InPSSe3 (P1) by r2SCAN+rVV10 -> unit cell volume (6 atoms) 160.9 Å³, volume per atom 26.82 Å³
tetragonal Mn2Sb (P4/nmm) by r2SCAN -> unit-cell volume 113.0 Å³, number of atoms in the cell 6